DFT results

Compound  Space group  Method  Result
lead lutetium sulfide (PbLu2S4)  Pnma  r²SCAN  mean Bader charge on lead atoms 1.16 e; mean Bader charge on lutetium atoms 2.00 e; mean Bader charge on sulfur atoms -1.29 e
Ba2Cu2CoO2S2  I4/mmm  r²SCAN  energy above the hull (EAH) 90 meV per atom; cohesive energy (E_coh) 4.67 eV per atom; D_calc 5.95 g/cc
Cs2SrCu2I6  C2/m  r2SCAN+rVV10  principal EFG component V_zz at the Cs site -1.77 ×10²¹ V/m²; asymmetry parameter of the electric field gradient at Cs 0.95; absolute value of the nuclear quadrupole coupling constant of cesium 0.147 MHz; max. NQR freq. (Cs) 0.028 MHz; principal EFG component V_zz at the Sr site -1.44 ×10²¹ V/m²; asymmetry parameter of the electric field gradient at Sr 0.72
strontium calcium selenide (Sr5CaSe6)  C2/m  r2SCAN+rVV10  theoretical lowest direct bandgap 3.09 eV
cesium indium mercury selenide (CsInHgSe2)  Cmme  GAM  N(E) within ~0.2 eV of E_F 0.092 states/eV per atom
YScRhIr intermetallic  F-43m  r²SCAN  N(E_F) including spin-orbit coupling 0.29 per eV per atom; SOC-corrected cohesive energy 5.87 eV per atom
strontium magnesium oxide (SrMg4O5)  R-3m  r²SCAN  atomic volume 10.8 Å³ per atom
ZnNiGaO4  C2/c  r2SCAN+U  vibrational Helmholtz energy A_vib at 50 K 70 meV per atom; vibrational Helmholtz energy A_vib at 100 K 69 meV per atom; vibrational Helmholtz energy A_vib at 200 K 62 meV per atom; vibrational Helmholtz energy A_vib at 298 K 48 meV per atom; vibrational Helmholtz energy A_vib at 600 K -29 meV per atom; vibrational Helmholtz energy A_vib at 1000 K -188 meV per atom